## Fe$_7$Al$_{12}$ (P$\bar{1}$, triclinic)
PBEsol results
shear modulus: 75.4 GPa
elastic modulus: 191 GPa